First-principles data

compound	space group	method	result
PbLu2Te4	C2/m	r²SCAN+rVV10	volume of the conventional unit cell 477.0 Å³; number of atoms in the cell 14
NiFe$_2$VO$_6$	#5	DFT-r2SCAN	volume of the conventional unit cell 393.6 Å³; number of formula units Z 4